r2SCAN+rVV10 gives Ba₆P₃N (space group No. 148) an energy spacing of the two uppermost valence bands of 0.03 eV.
r2SCAN+rVV10 predicts that GaGeAsSe (space group No. 156) (at 300 K) has an ω at 50% κph accumulation of 54 cm^-1 and an ω at 90% κph accumulation of 110 cm^-1.
DFT-PBEsol gives the (100) face of InRhO₃ perovskite (8.1 Å film) a surface ionization potential of 5.2 eV.
DFT-r2SCAN predicts that Sc₆Ga₂CO (space group No. 123) has an average interband ε₂ between 800 and 2500 nm of 9.3.
r2SCAN+rVV10 shifted to the HSE06 gap predicts that K₅SnBi₃ (space group No. 14) has a calculated absorption threshold measured from the band-gap energy of 0.20 eV, a photon energy at which the direct absorption coefficient reaches 10 μm⁻¹ of 1.26 eV, a direct-transition absorption coefficient α(589 nm) of 26 per μm and a η_max of an ideal 0.5 μm thick solar cell (direct transitions only) of 11.7 %.
DFT-HSE06 gives MgHg₂ZnTe₄ (space group No. 156) (+1.12% shear strain between [11-20] and [0001]) a wavenumber of the lowest-lying optical phonon at the Brillouin zone centre (negative if imaginary) of 21.15 cm^-1.
DFT-r2SCAN gives Cr₂PdC (space group No. 160) a mean-field critical temperature of 894 K, a θCW of -672 K and a width of the magnon spectrum of 272 meV.
DFT-r2SCAN predicts that Sc₅Mg₄Pt₄ (space group No. 87) has a calculated energy gap of 0.0 eV.
r2SCAN+rVV10 predicts that N₂SeS₂O₂ (space group No. 15) has an E_form of -0.1 eV/atom.
DFT-r2SCAN gives Ru₂NbSn (space group No. 139) a DOS at the Fermi level of 0.42 per eV per atom.
DFT-r2SCAN predicts that Ag2BeSiS4 (space group I-4) has an elastic tensor component C16 of 0.4 GPa.
DFT-r2SCAN gives the random-alloy phase of ScPd₂Sn₀.₂₅Al₀.₇₅ (space group No. 225) an E_form of -0.9 eV/atom.
HSE06+SOC gives the GaP₁₋ₓSbₓ (x = 0.6875)–Si₀.₀₉₃₇₅Ge₀.₇₈₁₂₅Sn₀.₁₂₅ heterointerface, coherently strained to (110)-oriented In₀.₄₅Ga₀.₅₅As (remark: this method failed a lab check: barrier for electrons) a conduction band offset of Si₀.₀₉₃₇₅Ge₀.₇₈₁₂₅Sn₀.₁₂₅ with respect to GaP₀.₃₁₂₅Sb₀.₆₈₇₅ of -0.591 eV.
phonons at Γ and the response to a field (r2SCAN) predicts that ZrNF (space group P21/c) has a static relative permittivity supplied to AMSET of 21.0 and an effective POP energy of 72 meV.
DFT-r2SCAN predicts that MgNi3C (space group Pm-3m) has an interband contribution to ε2 at 0.5 eV of 64, an interband contribution to ε2 at 0.75 eV of 53, an interband contribution to ε2 at 1 eV of 30, an interband contribution to ε2 at 1.25 eV of 16, an interband contribution to ε2 at 1.5 eV of 12 and an interband contribution to ε2 at 2 eV of 15.
DFT-r2SCAN predicts that Ca₄Ag₂Sn (space group No. 166) has a DOS at the Fermi level of 0.28 per eV per atom.